First-principles data

Crystal	Symmetry	Method	Result
B11 AgZr	-	MACE-MPA-0 (a learned potential that was trained on PBE), at its own relaxed structure and not DFT's	volume of the unit cell 80.40 Å³; number of formula units Z 2
Hf6Nb2Mn11	R-3m	r2SCAN meta-GGA	volume of the unit cell (hexagonal axes) 927.4 Å³; number of formula units Z 3
CZn₂	No. 225	GGA-PBEsol	unit cell volume 134.8 Å³; number of atoms in the cell 12; volume per atom 11.24 Å³
IrMoO₄	No. 13	r2SCAN+U	volume of the conventional unit cell (12 atoms) 131.8 Å³
AuBr₆Zr	No. 2	rVV10	cell volume V 238.9 Å³; number of formula units Z 1; volume per atom 29.87 Å³
LiNaS₄Sc₂	No. 156	HSE06 hybrid DFT	unit cell volume 307.8 Å³; number of formula units Z 2
In₂O₆PbSn	No. 148	PET-MAD-S 1.6 (machine-learned potential)	cell volume (hexagonal axes, 30 atoms) 475.6 Å³
KPtSr₂YZn₃	No. 156	r2SCAN+rVV10	cell volume 261.0 Å³; number of atoms in the cell 8; volume per atom 32.62 Å³
BaFe2Al9	P6/mmm	GGA-PBE	conventional cell volume (12 atoms) 218.5 Å³
Ag₈AlBi₇Cl₄₀K₈	No. 2	HSEsol	cell volume 1907 Å³; number of atoms in the cell 64
orthorhombic perovskite sodium tantalate	No. 62	PET-MAD-S 1.6 (machine-learned potential)	unit-cell volume (20 atoms) 234.0 Å³
Al₃BN₂P₂	No. 115	r2SCAN meta-GGA	unit cell volume (Z = 1) 103.0 Å³; volume per atom 12.88 Å³